Simulation summary

| formula | space group | method | lowest polar phonon frequency [1/cm] |
|---|---|---|---|
| orthorhombic Mn3Ni2O8 | No. 31 | derived from displacements and Berry phases for the dielectric response (r2SCAN+U) | 64 |